First-principles data

[MACE-MPA-0 (machine-learned potential)] Hf₂TiSiC₄ (space group P3m1) (remark: doubtful: it relaxed to a cell whose proportions differ from the given one's by over 8%): cell volume = 109.5 Å³, number of atoms in the cell = 8
[r²SCAN+U] Zn₃Ni₄O₈ (space group R3̄m): cell volume (hexagonal axes) = 441.5 Å³, number of atoms in the cell = 45
[revPBE] SrO₂ (strontium dioxide) (space group I4/mmm): cell volume (Z = 2) = 90.60 Å³
[PET-OMat-S (machine-learned potential)] Ge7C (space group Amm2): cell volume = 330.9 Å³, number of formula units Z = 2
[r²SCAN+rVV10] Ge₅Se₄S (space group C2/m): cell volume = 427.6 Å³, number of formula units Z = 2
[GGA-PBEsol] HfGeSiN₄ (space group Cc): cell volume = 318.8 Å³, number of formula units Z = 4
[r²SCAN] Zr₄Co (space group Ibam): cell volume = 412.4 Å³, number of formula units Z = 4
[r²SCAN] Sr₂Pd₆Sb₃ (space group P6̄2m): cell volume = 242.4 Å³, number of atoms in the cell = 11
[r²SCAN] ZrIrCuAl (space group F4̄3m): cell volume (Z = 4) = 248.7 Å³
[PBE+D3(BJ)] VMoSe₃S (space group P3m1): cell volume (6 atoms) = 112.9 Å³, volume per atom = 18.81 Å³
[PET-OMat-S (machine-learned potential)] AgCuNiSn (space group R3m): cell volume (hexagonal axes, Z = 6) = 373.5 Å³, volume per atom = 15.56 Å³
[r²SCAN+rVV10] C₅H₆O₄Zn (space group P2/c): cell volume = 585.0 Å³, number of atoms in the cell = 64
[DFT-LDA] Mg₂Sn₂Se₃Te (space group Cm): cell volume = 387.6 Å³, number of formula units Z = 2, volume per atom = 24.22 Å³
[r²SCAN] Sc₂AsTe (space group R3m): cell volume (hexagonal axes, 12 atoms) = 276.0 Å³
[r²SCAN] AuSbS₂ (space group C2/c): cell volume = 874.9 Å³, number of atoms in the cell = 32
[r²SCAN] Ca₂InN (space group Cmcm): cell volume = 351.7 Å³, number of atoms in the cell = 16
[r²SCAN+U] NiMo₂O₆ (space group C2/m): cell volume (Z = 2) = 216.2 Å³
[GGA-PBEsol] HfZr₂CN₂ (space group P3̄m1): cell volume = 71.96 Å³, number of formula units Z = 1
[PBE+D3] Ba₂Cu₃O₄Cl₂ (space group I4/mmm): cell volume = 422.0 Å³, number of atoms in the cell = 22
[MACE-MPA-0 (machine-learned potential)] UAsS (space group P4/nmm): cell volume (6 atoms) = 120.2 Å³
[GGA-PBEsol] In2Al2As3Sb (space group Pmm2): cell volume (8 atoms) = 214.7 Å³, volume per atom = 26.83 Å³
[r²SCAN] TiCr5Tl2 (space group P-4m2): cell volume = 117.5 Å³, number of formula units Z = 1
[r²SCAN] SrMgF4 (space group Cmc21): cell volume (24 atoms) = 318.5 Å³
[r²SCAN] YNiSi (space group Pnma): cell volume (12 atoms) = 203.5 Å³
[rev-vdW-DF2] GeBiSbTe₄ (space group R3m): cell volume (hexagonal axes) = 670.1 Å³, number of atoms in the cell = 21, volume per atom = 31.91 Å³
[PET-OMat-S (machine-learned potential)] CrNbO₄ (chromium orthoniobate) (space group Pmn2₁): cell volume (12 atoms) = 151.5 Å³
[DFT-LDA] BaHfF₆ (barium hexafluorohafnate) (space group R3̄m): cell volume (hexagonal axes, Z = 3) = 345.8 Å³
[PET-OMat-S (machine-learned potential)] Sc₃CoPd₂Ag₃Zn₃ (space group Imm2): cell volume = 398.9 Å³, number of formula units Z = 2, volume per atom = 16.62 Å³
[PET-OMAD-S (machine-learned potential)] SrRh₂SiAs (space group I4mm): cell volume = 178.0 Å³, number of atoms in the cell = 10
[r²SCAN+rVV10] Cu₂CdPbSTe₃ (space group Cm): cell volume (Z = 2) = 450.2 Å³
[MACE-MPA-0 (machine-learned potential)] HfZr₂VO₈ (space group C222): cell volume = 334.5 Å³, number of atoms in the cell = 24
[r²SCAN+rVV10] Ag2GeTe4 (space group I-42m): cell volume (Z = 2) = 422.8 Å³, volume per atom = 30.20 Å³